mTASK predicts that CrPS3Te (space group C2/m) (remark: other calculations of this phase find no net moment) has a magnetic moment of 3.0 μB per formula unit.
HSE gives Li7AsF4 (space group I4/mmm) a total spin moment of 0.00 μB per formula unit.
r²SCAN gives LiScMn3Si8B48 (space group Pm) a total spin moment per formula unit of 13.00 μB.
DFT-LDA gives full-Heusler Mn2VAl a net magnetisation of 1.86 μB per formula unit.
r²SCAN gives Sc6Nb2C7 (space group P4332, No. 212) a total spin moment of 0.00 μB per formula unit.
r²SCAN predicts that Li2AuB2 (space group P-6m2, No. 187) has a total spin moment of 0.00 μB/formula unit.
TASK predicts that MnGa (space group I-4m2, No. 119) (remark: not the ground state) has a total magnetic moment per formula unit of 0.00 μB.
r²SCAN predicts that Sc2CoAl3 (space group P63/mmc, No. 194) has a net moment of 0.22 μB/formula unit.
DFT-LDA predicts that Sr8Co3Ru (space group Pm-3m) (remark: doubtful; another spin order may be lower) has a magnetic moment per formula unit of 1.88 μB.
r²SCAN gives alpha-dysprosium(III) sulfide (remark: 4f moments left out) a total magnetic moment per formula unit of 0.00 μB.
r²SCAN predicts that PbSnS2 (space group P21/m, No. 11) has a total spin moment per formula unit of 0.00 μB.
GGA-PBEsol gives Mn5Te6 (space group R-3) (remark: another spin order may be lower) a net magnetic moment per f.u. of 16.77 Bohr magnetons.
TM predicts that Co3Pd2Pt3 (space group P3m1) (remark: another spin order may be lower) has a magnetic moment of 7.49 μB/formula unit.
r2SCAN+D4 gives TaI4Br (space group Cc, No. 9) a magnetic moment of 0.00 μB/formula unit.
HSE06+D3(BJ) predicts that VHf2Pt2S10 (space group P-3m1, No. 164) has a total spin moment of 0.06 μB/formula unit.
r²SCAN predicts that Mn6SiGe (space group P4/mmm, No. 123) (remark: doubtful: the cells may be in different spin or electronic states, so their differences needn't come from the stated change) has a net magnetisation of 14.28 μB per formula unit.
PBE+U gives Sr2CaCr2O6 (space group I4/mmm, No. 139) (remark: another spin order may be lower) a total spin moment per formula unit of 6.00 μB.
r²SCAN predicts that KAu2 (space group Fd-3m, No. 227) has a total spin moment of 0.00 μB/formula unit.
PBEsol+SOC predicts that Fe2Ru3Co4Ni (space group Pm, No. 6) (remark: another spin order may be lower) has a magnetic moment per formula unit of 9.90 μB.
r2SCAN+U predicts that MnFe2O4 (space group P4122) has a magnetic moment of 5.00 μB per formula unit.
r2SCAN+rVV10 predicts that Cu4TeS (space group C2221, No. 20) has a total spin moment per formula unit of 0.00 μB.
GGA-PBE predicts that TaNb (space group P4/mmm, No. 123) has a magnetic moment per formula unit of 0.00 μB.
r2SCAN+rVV10 gives TiFe2Cd (space group P4/mmm, No. 123) (remark: doubtful; another spin order may be lower) a total magnetic moment of 3.77 μB/formula unit.
r2SCAN+rVV10 gives Fe5Co2Pd3 (space group P4/mmm, No. 123) (remark: another spin order may be lower) a magnetic moment per formula unit of 20.12 μB.
r²SCAN predicts that WMo2N6 (space group Cmcm, No. 63) has a total magnetic moment of 0.00 μB/formula unit.
r2SCAN+rVV10 gives Cd4TeSeS2 (space group I-42m, No. 121) a total magnetic moment of 0.00 μB per formula unit.
r2SCAN+U predicts that AlMoO3 (space group R3c, No. 161) has a net magnetic moment per f.u. of 0.00 Bohr magnetons.
HSE06+D3 predicts that Sb2SiTe4 (space group R-3m, No. 166) has a net magnetic moment of 0.00 μB/formula unit.
r²SCAN gives Mg3V2O8 (space group R-3m) a magnetic moment per formula unit of 0.00 μB.
r2SCAN+rVV10 gives SnIr2O7 (space group P21/c) a total magnetic moment of 0.00 μB per formula unit.
r2SCAN+rVV10 predicts that LiBaBiTe (space group I4/mmm, No. 139) has a magnetic moment per formula unit of 0.00 μB.
HSE predicts that CoPt3O6 (space group Cmmm, No. 65) (remark: not the ground state) has a magnetic moment per formula unit of 3.0 μB.